DFT results

Rh1 Te2 Zr6 (space group P-62m)
functional: r2SCAN
energy above the hull (EAH): 0.0 meV per atom
crystal binding energy relative to isolated atoms: 5.64 eV/atom
total DOS at the Fermi energy: 0.60 per eV per atom
bare Sommerfeld coefficient: 12.78 mJ/(mol K²)
mass per unit volume: 7.69 g/cm^3
spin-orbit-corrected formation energy per atom: -0.731 eV/atom